Calculated properties

UCs4Cl7 [C2/m] was studied in r2SCAN+U, where its E_above_hull equals 52 meV/atom and its theoretical density equals 3.51 g cm⁻³. Within HISS, a film with its surfaces parallel to the (110) planes of Zn2TiMg (ca. 9 Å thick, outermost magnesium exchanged for cadmium) is found to have a calculated VBM–CBM gap of 0.00 eV. Within r2SCAN meta-GGA, GaTi5Sb2 [I4/mcm] is found to have an antimony 5s occupation number per atom of 1.5, a centre of gravity of the occupied Sb 5s states with respect to the Fermi energy of -10.47 eV, an antimony 5p occupation number per atom of 3.8 and a centre of gravity of the occupied Sb 5p states with respect to the Fermi energy of -3.84 eV. In the lab, TaTl3S4 (I-43m) shows an optical gap of 2.6 eV (optical transmittance edge). TaTl3S4 [I-43m] (structure relaxed with r2SCAN+rVV10) was studied in G0W0@r2SCAN, where its calculated minimum direct band gap equals 3.71 eV. Within r2SCAN meta-GGA, RhTi3 [Immm] is found to have a V/N of 15.6 Å³ per atom. Zn5Sc3 [Cmmm] was studied in HSE06 hybrid DFT, where its heat of formation equals -0.33 eV per atom. Within r2SCAN meta-GGA, Pd5Mg2As2 [P4/mmm] is found to have a bulk modulus B of 112 GPa. Within HSE06 hybrid DFT, O replacing As in Al2InAs3 [Cc] (Wyckoff site 4a, x = 0.14, y = 0.09, z = 0.39) is found to have a transition level ε(-/+) measured from the VBM of 0.95 eV and a transition level ε(-/+) measured down from the CBM of 1.08 eV. Bi4As3 [R-3m] was studied in r2SCAN+rVV10, where its rigidity modulus equals 15.1 GPa, its elastic modulus (E) equals 41.1 GPa, its lateral contraction ratio ν equals 0.36, its theoretical density equals 9.10 g cm⁻³, its bulk modulus B equals 44.7 GPa and its elastic anisotropy (universal index) equals 8.5. NbCo2SrN3 [Cmcm] was studied in r2SCAN meta-GGA (remark: the magnetic order is undecided), where its net magnetic moment μ equals 0.61 μB per atom. Ir6In5B2 [P-62m] was studied in r2SCAN meta-GGA, where its iridium 5d density of states at the Fermi energy per eV per iridium atom equals 0.84, its indium 5s density of states at the Fermi energy per eV per indium atom equals 0.051, its indium 5p density of states at the Fermi energy per eV per indium atom equals 0.19 and its boron 2p density of states at the Fermi energy per eV per boron atom equals 0.19. Within r2SCAN meta-GGA, Hf3Ru4Ga [Pmmm] is found to have an average QTAIM charge of Hf of 1.60 e, an average QTAIM charge of Ru of -1.27 e and an average QTAIM charge of Ga of 0.28 e.